[r²SCAN+rVV10] I4/mmm ZrAl3(001) on Fm-3m Ni(100): work of separation W_sep = 4.83 J/m^2, shortest nearest-neighbor distance across the interface = 2.32 Å, contact potential difference Φ(ZrAl3) − Φ(Ni) = -0.87 eV
[r²SCAN+rVV10] C2/m As2Te3(100)/P63/mmc MoSe2(0001): work of separation W_sep = 0.21 J/m^2, shortest nearest-neighbor distance across the interface = 3.47 Å, interface dipole (ID) = -0.13 eV
[r²SCAN+rVV10] Pnma MoGe2(100)/P63/mmc Ti2AlN(0001): work of separation W_sep = 4.21 J/m^2, shortest nearest-neighbor distance across the interface = 2.37 Å, contact potential difference Φ(MoGe2) − Φ(Ti2AlN) = -0.01 eV
[r²SCAN+rVV10] P4/mmm MnPd(110)/Cmcm ZrTe5(010): work of separation W_sep = 1.13 J/m^2, shortest nearest-neighbor distance across the interface = 2.69 Å, contact potential difference Φ(MnPd) − Φ(ZrTe5) = -0.12 eV
[r²SCAN+rVV10] P63/mmc AgAlO2(10-10)/Fm-3m NiO(100): work of separation W_sep = 0.874 J/m^2, shortest nearest-neighbor distance across the interface = 2.26 Å, interface dipole (ID) = -0.526 eV
[r²SCAN+rVV10] Al3Sc(111)/TiSi(001) stack: work of separation W_sep = 2.39 J/m^2, adhesion work (no more than twice the surface energy of the metal) = 2.39 J/m^2, θc = 53 degrees, interfacial separation = 1.92 Å
[r²SCAN+rVV10] Im-3m Mo(110)/I4/mmm MoSi2(110), lattice match 4: work of separation W_sep = 4.89 J/m^2, shortest nearest-neighbor distance across the interface = 2.57 Å, contact potential difference Φ(Mo) − Φ(MoSi2) = 0.458 eV
[r²SCAN+rVV10] R-3m TlSbTe2(0001)/P63/mmc MoSe2(0001): work of separation W_sep = 0.259 J/m^2, shortest nearest-neighbor distance across the interface = 3.30 Å, interface dipole (ID) = -0.447 eV
[r²SCAN+rVV10] Im-3m W(110)/P-1 HfZrO4(101) [baddeleyite (-101)], lattice match 3 (remark: this method failed a lab check: work of separation): work of separation W_sep = 1.96 J/m^2
[r²SCAN+rVV10] P4/nmm LaOF(100) on I-42d ZnSnP2(110): work of separation W_sep = 1.29 J/m^2, shortest nearest-neighbor distance across the interface = 2.06 Å, interface dipole (ID) = -2.81 eV
[r²SCAN+rVV10] P-3m1 SnS2(0001)/Pmn21 Cu2CdGeS4(010): work of separation W_sep = 0.345 J/m^2, shortest nearest-neighbor distance across the interface = 2.31 Å, interface dipole (ID) = 0.250 eV
[r²SCAN+rVV10] Cmcm Ca3VN3(001) on I-42d CuInS2(110): work of separation W_sep = 1.49 J/m^2, shortest nearest-neighbor distance across the interface = 2.41 Å, interface dipole (ID) = -1.89 eV
[r²SCAN+rVV10] Im-3m Cr(110) on Ia-3 La2O3(110) (remark: this method failed a lab check: work of separation): work of separation W_sep = 1.53 J/m^2
[r²SCAN+rVV10] P21/c TaON(111)/Fd-3m Si(100): work of separation W_sep = 1.29 J/m^2, shortest nearest-neighbor distance across the interface = 1.71 Å, interface dipole (ID) = -0.113 eV
[r²SCAN+rVV10] P-4m2 Ga2AsP(112) [zincblende (110)]/P21/c La2Si2O7(011): work of separation W_sep = 0.79 J/m^2, shortest nearest-neighbor distance across the interface = 1.96 Å, interface dipole (ID) = 2.92 eV
[r²SCAN+rVV10] P-62m Pt2Ge(10-10)/R-3m SrZrN2(10-14) (remark: this method failed a lab check: work of separation): work of separation W_sep = 1.96 J/m^2
[r²SCAN+rVV10] P6/mmm VB2(10-11) on Pnma NiSi(001): work of separation W_sep = 2.90 J/m^2, shortest nearest-neighbor distance across the interface = 2.04 Å, contact potential difference Φ(VB2) − Φ(NiSi) = 0.11 eV
[r²SCAN+rVV10] Pm-3m BaSnO3(100)/P-4m2 InGaAs2(001) [zincblende (100)]: work of separation W_sep = 1.45 J/m^2, shortest nearest-neighbor distance across the interface = 1.85 Å, interface dipole (ID) = 0.181 eV
[r²SCAN+rVV10] P-4m2 HgCdTe2(100) [zincblende (110)] on F-43m CdTe(110), fit 2: ideal work of separation = 0.75 J/m^2, distance between the closest film and substrate atoms = 2.82 Å, interfacial dipole step Δ_dip = -0.12 eV
[r²SCAN+rVV10] Fd-3m Ti2C(111)/P21/m Pt6Si5(001): work of separation W_sep = 4.90 J/m^2, shortest nearest-neighbor distance across the interface = 2.46 Å, contact potential difference Φ(Ti2C) − Φ(Pt6Si5) = -0.28 eV
[r²SCAN+rVV10] Fd-3m La2Zr2O7(110)/F-43m SiC(110): work of separation W_sep = 1.40 J/m^2, shortest nearest-neighbor distance across the interface = 1.67 Å, interface dipole (ID) = -1.46 eV
[r²SCAN+rVV10] Y(0001)/PtSi(011) stack (remark: this method failed its lab check): work of separation W_sep = 3.54 J/m^2, adhesion work (no more than twice the surface energy of the metal) = 2.42 J/m^2, θc = 0 degrees
[r²SCAN+rVV10] Ag(001)/CdF2(111) stack (remark: this method failed a lab check: a work of adhesion's change between two substrates): work of separation W_sep = 0.74 J/m^2, adhesion work (no more than twice the surface energy of the metal) = 0.74 J/m^2, θc = 116 degrees
[r²SCAN+rVV10] P63/mmc Mg(0001)/P-6m2 GaSe(0001) (remark: this method failed a lab check: work of separation): work of separation W_sep = 0.239 J/m^2
[r²SCAN+rVV10] Pd(001)/W-terminated W2B(001) stack (remark: this method failed its lab check): work of separation W_sep = 5.82 J/m^2, adhesion work (no more than twice the surface energy of the metal) = 4.20 J/m^2, θc = 0 degrees
[r²SCAN+rVV10] Im-3m Nb(110) on I4/mmm Li2CN2(101) (remark: this method failed a lab check: work of separation): work of separation W_sep = 0.636 J/m^2
[r²SCAN+rVV10] Rh(111)/PbO(001) stack (remark: this method failed a lab check: a work of adhesion's change between two substrates): work of separation W_sep = 1.25 J/m^2, adhesion work (no more than twice the surface energy of the metal) = 1.25 J/m^2, θc = 122 degrees
[r²SCAN+rVV10] Fd-3m Ge(110)/Pnma Sb2Se3(100): work of separation W_sep = 0.77 J/m^2, shortest nearest-neighbor distance across the interface = 2.40 Å, interface dipole (ID) = 0.42 eV
[r²SCAN+rVV10] I4/mmm MoSi2(001)/Cmcm CaPtO3(011) (remark: this method failed a lab check: work of separation): work of separation W_sep = 4.52 J/m^2
[r²SCAN+rVV10] I-43d Bi4Ge3O12(100)/I-42m Cu2ZnGeS4(001): work of separation W_sep = 0.52 J/m^2, shortest nearest-neighbor distance across the interface = 1.86 Å
[r²SCAN+rVV10] Pm-3m HoTl(110) on Immm Nb3B4(001): work of separation W_sep = 3.49 J/m^2, shortest nearest-neighbor distance across the interface = 2.91 Å, contact potential difference Φ(HoTl) − Φ(Nb3B4) = -0.242 eV
[r²SCAN+rVV10] Pm-3m LiTl(110) on P3121 Se(10-10) (remark: this method failed a lab check: work of separation): work of separation W_sep = 1.74 J/m^2